First-principles data

Crystal; Symmetry; Method; Bulk modulus B [GPa]
SrAt2; P-3m1; rev-vdW-DF2; 11
scandium aluminum antimonide (Sc₅Al₂Sb); I4/mcm; DFT (r2SCAN); 73